Simulation summary

Q: What does r²SCAN+rVV10 give for La$_{4}$PTeS$_{2}$ in No. 10?
A: The wavelength of the reflectance dip is 610 nm and the R$_{min}$ at the reflectivity dip is 9 %.

Q: What does DFT (r2SCAN) give for NiCuZn$_{4}$ in No. 12?
A: The wavelength of the reflectance dip is 560 nm and the R$_{min}$ at the reflectivity dip is 48 %.

Task: estimate the DFT (r2SCAN) result for YCd$_{3}$ in No. 225.
Answer: wavelength of the reflectance dip 570 nm and R$_{min}$ at the reflectivity dip 57 %

Task: estimate the DFT (r2SCAN) result for BaAuGe$_{2}$ in No. 63.
Answer: wavelength of the reflectance dip 420 nm and R$_{min}$ at the reflectivity dip 34 %